DFT results

According to r2SCAN+rVV10, Ba2CaBi2 (Cmc21) (at 300 K) has a κ_lat (a axis) of 1.3 W m⁻¹ K⁻¹, a κph ∥ b of 0.87 W m⁻¹ K⁻¹ and a lattice part of the thermal conductivity along c of 0.98 W m⁻¹ K⁻¹.
According to r2SCAN+U+rVV10, Mo2O5 (Pmmn) (at 600 K) has a phonon thermal conductivity of 5.4 W m⁻¹ K⁻¹, a κL (isotopically pure) of 5.4 W m⁻¹ K⁻¹, a κ_lat (grain size 100 nm) of 4.3 W m⁻¹ K⁻¹, a phonon thermal diffusivity of 1.9 mm²/s, a CV/V of 2.77 MJ/(m³ K) and a heat-capacity-weighted mean anharmonic linewidth relative to frequency (%) of 2.8.